Task: estimate the DFT-r2SCAN result for orthorhombic Ca1 Rh2 Sn4 (space group Pnma).
Answer: cell volume V 590.8 Å³ and number of atoms in the cell 28

Q: What does DFT-PBEsol give for orthorhombic As1 Bi1 Sr3 (space group Pmmn)?
A: The cell volume is 351.9 Å³ and the number of atoms in the cell is 10.

Q: What does WC give for tetragonal Al3 Ni1 Ru2 (space group P4/mmm)?
A: The conventional cell volume (Z = 1) is 77.17 Å³.

Q: What does optB86b-vdW give for Zr2RhHg (space group P4/mmm) (remark: doubtful: it relaxed to a cell whose proportions differ from the given one's by over 8%)?
A: The unit cell volume is 77.83 Å³, the number of formula units Z is 1 and the volume per atom is 19.46 Å³.

Q: What does DFT-r2SCAN give for YAgS2 (space group P2/m)?
A: The unit cell volume (8 atoms) is 186.9 Å³.

Task: estimate the optB88-vdW result for L12 NbRu3.
Answer: unit cell volume 59.84 Å³ and number of formula units Z 1

Task: estimate the r²SCAN+rVV10 result for trigonal Cl6 Pb1 Rb1 Rh1 (space group P312).
Answer: unit-cell volume (9 atoms) 279.2 Å³

Task: estimate the DFT-r2SCAN result for LiSrNb2O6 (space group Cmmm).
Answer: unit cell volume (Z = 2) 248.6 Å³

Task: estimate the DFT-PBEsol result for tetragonal Co1 Sn1 Ti4 (space group P4/mcc).
Answer: unit cell volume 199.6 Å³ and number of formula units Z 2

Task: estimate the MS-B86bl result for cubic As1 Pd1 Ru1 (space group F-43m).
Answer: unit cell volume 188.1 Å³, number of formula units Z 4 and volume per atom 15.68 Å³

Task: estimate the SCAN result for fluorite-type CoSi2 (space group Fm-3m).
Answer: cell volume V 148.9 Å³ and number of formula units Z 4

Q: What does MACE-MPA-0 (machine-learned potential) give for cubic nickel (space group Fm-3m)?
A: The unit cell volume is 43.66 Å³ and the number of atoms in the cell is 4.